Computed values

Cs2ThBr6 [P-3m1]; PET-OMat-S (machine-learned potential); cell volume: 380.1 Å³; number of atoms in the cell: 9
RbV2O5 [Cc]; r²SCAN; cell volume V: 532.2 Å³; number of atoms in the cell: 32
NbO-type MoN; r²SCAN; cell volume V (6 atoms): 68.64 Å³
Co2 Mg1 Si1 [Fm-3m]; LAK; unit cell volume (Z = 4): 183.2 Å³